Simulation summary

trigonal Ni3Fe8TeO18 [P3, No. 143]; r2SCAN+U; density ρ: 5.60 g/cc; decomposition energy (negative if stable): 30 meV per atom
monoclinic brownmillerite Ca2Co2O5 [P2/c, No. 13]; r2SCAN+U; DOS effective mass md* of the conduction band: 4.5 m_e; Nc at 300 K: 2.4e+20 per cm³; energy difference from the first conduction band to the next with the same spin: 0.00 eV; ΔE from CBM to opposite-spin CBM: 0.19 eV; effective hole mass: 0.61 m_e; density-of-states mass md* for holes: 0.71 m_e
PbZrP2O8 [C2/m]; DFT-HSE06; computed bandgap: 5.84 eV
monoclinic PdAg4 [C2/m, No. 12]; DFT-r2SCAN; imaginary part of the dielectric constant due to interband transitions at 3 eV: 6.0; imaginary part of the dielectric constant due to interband transitions at 5 eV: 3.6